First-principles data

| formula | space group | case | functional | result |
|---|---|---|---|---|
| CdAlSbS | No. 160 | Ni_Al center | r²SCAN+rVV10 with HSE06 band edges | full width at half maximum of the emission band at room temperature for hole capture at charge -1 0.22 eV |
| C₃₀H₂₀Co₂N₆O₈ | No. 2 | - | r²SCAN+rVV10 | 11 component of the elastic stiffness tensor in Voigt notation 58.2 GPa; 12 component of the elastic stiffness tensor in Voigt notation 7.6 GPa; 13 component of the elastic stiffness tensor in Voigt notation 11.6 GPa; 22 component of the elastic stiffness tensor in Voigt notation 37.1 GPa; 23 component of the elastic stiffness tensor in Voigt notation 9.2 GPa; 33 component of the elastic stiffness tensor in Voigt notation 27.2 GPa |